1. NaLi2BiBr6 in R-3: MS1 unit cell volume (hexagonal axes) 893.8 Å³, number of formula units Z 3
2. Cd3MgSe3Te in P3m1: DFT (PBEsol) unit cell volume 234.0 Å³, number of formula units Z 1, volume per atom 29.25 Å³
3. KSnSb in P63mc: HSE06+D3 unit cell volume (6 atoms) 204.9 Å³
4. Ti3Zn2CuGa6 in C2/m: DFT (PBEsol) unit cell volume 345.6 Å³, number of atoms in the cell 24, volume per atom 14.40 Å³
5. AgCuAl2 in P4mm: DFT (PBEsol) unit cell volume (4 atoms) 59.43 Å³, volume per atom 14.86 Å³
6. Rb4HfPtBr12 in P-3m1: DFT (PBEsol) unit cell volume (18 atoms) 599.0 Å³
7. LaVN3 in Pm-3m: DFT (PBE) unit cell volume 59.35 Å³, number of atoms in the cell 5
8. Mg3AuN in Pm-3m: DFT (PBEsol) unit cell volume (5 atoms) 75.55 Å³